DFT results

* hexagonal U$_5$Ge$_4$ in P6$_3$/mcm, no. 193, (10-10)-oriented surface: RPBE RPBE-calculated carbon adsorption energy ΔE_C* 1.30 eV